Calculated properties

At the r²SCAN level, YSc4S4 (#12) shows a DOS(EF) of 0.56 per eV per atom. According to r²SCAN, Ta5GaGe2 (#140) has a DOS(EF) of 0.63 per eV per atom. According to r²SCAN, Pd8SiSb2 (#12) has a DOS(EF) of 0.29 per eV per atom. According to r²SCAN, Cs2CdF5 (P4/mmm) has a DOS(EF) of 0.34 per eV per atom.